Formula  Space group  System  Method  Result
Zn₂TeSe  Cm  F substituting for Te, site 2a at 0.43 0 0.8  HSE06  (-/+) thermodynamic transition level above the valence band edge 1.53 eV; (-/+) thermodynamic transition level below the conduction band edge 0.57 eV
Ba₂MgC₆O₆N₆  R-3  antisite O on the N sublattice  DD-RSH-CAM  (-/+) thermodynamic transition level above the valence band edge 5.31 eV; (-/+) thermodynamic transition level below the conduction band edge 2.04 eV; (2-/-) thermodynamic transition level above the valence band edge 7.22 eV; (2-/-) thermodynamic transition level below the conduction band edge 0.14 eV